formula & symmetry & theory & result \\
\hline
Pd$_{3}$AuSn$_{2}$ & P-3m1, No. 164 & HISS & unit cell volume 102.3 Å³; number of formula units Z 1 \\
Co8Ru & I4/mmm & DFT (r2SCAN) & unit cell volume 203.6 Å³; number of formula units Z 2 \\
ReGe2 & C2/m & DFT (r2SCAN) & unit cell volume 193.1 Å³; number of formula units Z 4 \\
CuAs$_{2}$O$_{6}$ & P4$_{2}$/mnm, No. 136 & DFT (r2SCAN) & unit cell volume (18 atoms) 172.8 Å³; volume per atom 9.600 Å³ \\
PtNiGe & Pm, No. 6 & SevenNet-0 (machine-learned potential) & unit cell volume (Z = 3) 128.6 Å³; volume per atom 14.29 Å³ \\
La$_{4}$CuN$_{2}$ & Cmcm, No. 63 & DFT (r2SCAN) & unit cell volume (28 atoms) 645.4 Å³; volume per atom 23.05 Å³ \\
Na$_{4}$AgI$_{5}$ & Immm, No. 71 & hybrid DFT (HSE06) & unit cell volume (Z = 2) 659.8 Å³ \\
Hf$_{3}$TaC$_{4}$ & Pmmm, No. 47 & optB88-vdW & unit cell volume 97.49 Å³; number of atoms in the cell 8 \\
ZrWO5 & Pm & DFT (PBEsol) & unit cell volume 95.26 Å³; number of formula units Z 1 \\
Co$_{2}$RhPt$_{3}$ & Cmmm, No. 65 & DFT (r2SCAN) & unit cell volume 332.2 Å³; number of atoms in the cell 24 \\
ZnGeF$_{4}$ & P-1, No. 2 & r2SCAN+rVV10 & unit cell volume (Z = 2) 156.7 Å³; volume per atom 13.06 Å³ \\
Co2GeO4 & Fd-3m & r2SCAN+U & unit cell volume (Z = 8) 579.0 Å³; volume per atom 10.34 Å³ \\
Ag$_{6}$PNbS$_{8}$ & P-4m2, No. 115 & DFT (PBEsol) & unit cell volume 452.2 Å³; number of atoms in the cell 16 \\
RuIr$_{6}$Ag$_{3}$ & P3m1, No. 156 & MACE-MPA-0 (machine-learned potential) & unit cell volume 152.2 Å³; number of atoms in the cell 10 \\
TaNbW$_{12}$ & Cmmm, No. 65 & PET-MAD-S 1.6 (machine-learned potential) & unit cell volume 453.9 Å³; number of formula units Z 2; volume per atom 16.21 Å³ \\
Hf$_{2}$ON$_{2}$ & P1, No. 1 & r2SCANh & unit cell volume 506.4 Å³; number of formula units Z 8 \\
Zr$_{2}$AgCu & P4/mmm, No. 123 & AM05 & unit cell volume (Z = 1) 70.44 Å³; volume per atom 17.61 Å³ \\
Ca$_{3}$V$_{2}$O$_{8}$ & Cmce, No. 64 & hybrid DFT (HSE06) & unit cell volume (52 atoms) 728.0 Å³ \\
B6P & R-3m & DFT (PBEsol) & unit cell volume (hexagonal axes, Z = 6) 364.1 Å³ \\
A15 V$_{3}$Sn & - & PET-MAD-S 1.6 (machine-learned potential) & unit cell volume 119.7 Å³; number of formula units Z 2; volume per atom 14.96 Å³ \\
C$_{14}$H$_{16}$F$_{3}$NO$_{2}$ & P-1, No. 2 & r2SCAN+rVV10 & unit cell volume 633.6 Å³; number of formula units Z 2 \\
Sr$_{6}$Pt$_{2}$Au & P-31m, No. 162 & PET-OMat-S (machine-learned potential) & unit cell volume (9 atoms) 356.0 Å³ \\
In$_{4}$GaSb$_{2}$As$_{3}$ & Cm, No. 8 & DFT (PBEsol) & unit cell volume (20 atoms) 589.1 Å³ \\
L10 TiAl & - & DFT (r2SCAN) & unit cell volume 32.09 Å³; number of formula units Z 1; volume per atom 16.05 Å³ \\